{"formula": "MgFe4B4", "sg": "P42/n", "xc": "r²SCAN", "V_zz(B) [×10²¹ V/m²]": 1.55, "B-site field-gradient asymmetry parameter": 0.10, "abs(C_Q) for B [MHz]": 1.52, "frequency of the uppermost B NQR line [MHz]": 0.761}
{"formula": "La6Bi2SbTe3", "sg": "C2/m, #12", "xc": "r2SCAN+rVV10", "V_zz(Bi) [×10²¹ V/m²]": 3.47, "Bi-site field-gradient asymmetry parameter": 0.09, "abs(C_Q) for Bi [MHz]": 35.4, "frequency of the uppermost Bi NQR line [MHz]": 5.89, "V_zz(Sb) [×10²¹ V/m²]": 1.58, "Sb-site field-gradient asymmetry parameter": 0.29}